compound & space group & theory & unit cell volume [Å³] & number of formula units Z \\
\hline
NbRh & Cmmm, #65 & r2SCAN meta-GGA & 125.8 & 4 \\